Computed values

- amorphous Si69Ta25Mg6 oxide: hybrid DFT (HSE06) (remark: a learned potential made the glass) calculated gap with tail states 5.149 eV
- a-SiSrTaON (21.4 at.% Si, 11.5 at.% Sr, 6.7 at.% Ta, 39.3 at.% O and 21.2 at.% N): hybrid DFT (HSE06) (remark: a learned potential made the glass) calculated gap with tail states 3.732 eV
- amorphous Si58Y42 oxynitride with 37% N: hybrid DFT (HSE06) (remark: a learned potential made the glass) calculated gap with tail states 4.389 eV